DFT results

crystal; space group; theory; remark; electron drift velocity at 100 kV/cm [10⁷ cm/s]
Li2SiS3; Cmc21, no. 36; ensemble Monte Carlo (on r2SCAN's valleys corrected by HSE06); with couplings borrowed from higher states; 0.42